| Formula | Symmetry | Theory | Result |
|---|---|---|---|
| YCe3La4N8 | R-3m, No. 166 | DFT (r2SCAN) | entropy of lattice vibrations at 50 K 34 J/(mol K); entropy of lattice vibrations at 100 K 133 J/(mol K); entropy of lattice vibrations at 200 K 322 J/(mol K); entropy of lattice vibrations at 298 K 459 J/(mol K); entropy of lattice vibrations at 600 K 725 J/(mol K); entropy of lattice vibrations at 1000 K 925 J/(mol K) |
| FeTiGe | P-62m, No. 189 | DFT (r2SCAN) | ΔE_hull 17 meV atom⁻¹; cohesive energy 4.91 eV per atom; DOS at the Fermi level 0.51 per eV per atom; unrenormalized Sommerfeld coefficient γ0 3.63 mJ/(mol K²); theoretical density 6.93 g/cc |
| SrPF7 | P-1, No. 2 | DFT (r2SCAN) | entropy of lattice vibrations at 50 K 26.1 J/(mol K); entropy of lattice vibrations at 100 K 68.4 J/(mol K); entropy of lattice vibrations at 200 K 141.3 J/(mol K); entropy of lattice vibrations at 298 K 201.6 J/(mol K); entropy of lattice vibrations at 600 K 333.0 J/(mol K); entropy of lattice vibrations at 1000 K 441.9 J/(mol K) |
| ordered Sr0.5Ca0.5Pt2 | F-43m, No. 216 | DFT (r2SCAN) | ΔE_hull 9 meV atom⁻¹; cohesive energy 5.41 eV per atom; DOS at the Fermi level 0.69 per eV per atom; unrenormalized Sommerfeld coefficient γ0 4.86 mJ/(mol K²); theoretical density 13.01 g/cc; ΔHf (incl. SOC) -0.947 eV per atom |
| PdHg2Rb2Br8 | C2/m, No. 12 | r2SCAN+rVV10 | CV,m at 50 K 198 J/(mol K); CV,m at 100 K 269 J/(mol K); CV,m at 200 K 307 J/(mol K); CV,m at 298 K 316 J/(mol K); CV,m at 600 K 322 J/(mol K); CV,m at 1000 K 324 J/(mol K) |
| V2CAs2 | C2/m, No. 12 | PBEsol+DMFT | electronic specific heat coefficient Cel/T 9.135 mJ/(mol K²) |
| AlMoV14 | Cmmm, No. 65 | DFT (r2SCAN) | ΔE_hull 30 meV atom⁻¹; cohesive energy 4.74 eV per atom; DOS at the Fermi level 1.01 per eV per atom; unrenormalized Sommerfeld coefficient γ0 38.2 mJ/(mol K²); theoretical density 6.35 g/cc |
| IrRhSrO6 | P312, No. 149 | DFT (r2SCAN) | entropy of lattice vibrations at 50 K 18.0 J/(mol K); entropy of lattice vibrations at 100 K 53.1 J/(mol K); entropy of lattice vibrations at 200 K 124.2 J/(mol K); entropy of lattice vibrations at 298 K 186.3 J/(mol K); entropy of lattice vibrations at 600 K 321.3 J/(mol K); entropy of lattice vibrations at 1000 K 431.1 J/(mol K) |
| SrIn4 | Cmcm | DFT (r2SCAN) | ΔE_hull 77 meV atom⁻¹; cohesive energy 2.61 eV per atom; DOS at the Fermi level 0.49 per eV per atom; unrenormalized Sommerfeld coefficient γ0 5.80 mJ/(mol K²); theoretical density 6.39 g/cc |
| In5Ga4 | C2/m | DFT (r2SCAN) | cohesive energy 2.53 eV per atom; DOS at the Fermi level 0.39 per eV per atom; unrenormalized Sommerfeld coefficient γ0 8.19 mJ/(mol K²); theoretical density 6.76 g/cc |
| HgZnGeS4 | I-4 | a learned potential, harmonic, at constant volume, on a structure that the potential relaxed and DFT didn't | harmonic phonon heat capacity at 298 K calculated with a machine-learned potential 156.1 J/(mol K) |
| Hf4AgN3 | R-3m, No. 166 | DFT (r2SCAN) | ΔE_hull 70 meV atom⁻¹; cohesive energy 6.75 eV per atom; DOS at the Fermi level 0.21 per eV per atom; unrenormalized Sommerfeld coefficient γ0 4.00 mJ/(mol K²); theoretical density 12.98 g/cc; ΔHf (incl. SOC) -1.412 eV per atom |
| NiGa2S4 | P-3m1 | r2SCAN+rVV10 | CV,m at 50 K 31.5 J/(mol K); CV,m at 100 K 81.9 J/(mol K); CV,m at 200 K 135.8 J/(mol K); CV,m at 298 K 154.7 J/(mol K); CV,m at 600 K 169.4 J/(mol K); CV,m at 1000 K 172.9 J/(mol K) |
| PdW3Ta4 | Pmmm, No. 47 | DFT (r2SCAN) | ΔE_hull 63 meV atom⁻¹; cohesive energy 7.59 eV per atom; DOS at the Fermi level 0.76 per eV per atom; unrenormalized Sommerfeld coefficient γ0 14.24 mJ/(mol K²); theoretical density 17.14 g/cc; ΔHf (incl. SOC) -0.108 eV per atom |
| Mn5Ta4Ti | P4/mmm, No. 123 | PBEsol+DMFT | electronic specific heat coefficient Cel/T 25.89 mJ/(mol K²) |
| Sn2V | I4/mcm, No. 140 | PBEsol+DMFT | electronic specific heat coefficient Cel/T 9.375 mJ/(mol K²) |